According to r2SCAN meta-GGA, pyrochlore dysprosium titanate has an energy of formation of -3.67 eV/atom.
According to r2SCAN meta-GGA, PdAg5Au2 intermetallic (space group Cm) has an energy of formation of -0.08 eV/atom.
At the r2SCAN meta-GGA level, NaCa2SbO (space group P4/mmm) shows an energy of formation of -1.84 eV/atom.
At the r2SCAN meta-GGA level, In4NP2As (space group Cm) shows an energy of formation of -0.21 eV/atom.
At the OFR2 level, LiLaPd (space group P-62m) (remark: doubtful: it includes the strain energy of another functional's geometry) shows an energy of formation of -0.53 eV/atom.
According to r2SCAN meta-GGA, cobalt monoboride (space group Pnma) has an energy of formation of -0.29 eV/atom.
According to r2SCAN meta-GGA, the hafnium aluminum carbide HfAl4C4 (space group P-3m1) has an energy of formation of -0.41 eV/atom.
At the HSE06 hybrid DFT level, gadolinium pyrogermanate (space group P41212) shows an energy of formation of -2.66 eV/atom.
According to revPBE+D3, K3B6O10Br (space group R3m) has an energy of formation of -2.31 eV/atom.
According to r2SCAN meta-GGA, TaMo2B2 (space group P4/mbm) has an energy of formation of -0.50 eV/atom.
At the r2SCAN meta-GGA level, Pt7InBi2P2 (space group I4/mmm) shows an energy of formation of -0.50 eV/atom.
According to r2SCAN meta-GGA, Ti4V4Fe15Si9 (space group R3m) has an energy of formation of -0.40 eV/atom.